Compound	Space group	Case	experiment	Theory	Result
monoclinic ordered Ba0.5Ca0.5Cl2	C2/c	compare: mixture	-	LDA	calculated E_g (LDA) 5.30 eV
FeF3	Immm	-	FeF3 (R-3c): density 3.5 g/cm³	PBE+U	ρ 2.32 g/cm3
monoclinic ordered In0.5Ga0.5Se	Pm	Cd_Ga (site 3 of 4), 1 out of 8	-	LDA	calculated energy of the lowest unoccupied state relative to the highest occupied state 0.000 eV
SrCaPb	Pnma	-	-	r2SCAN	calculated lowest direct bandgap 0.60 eV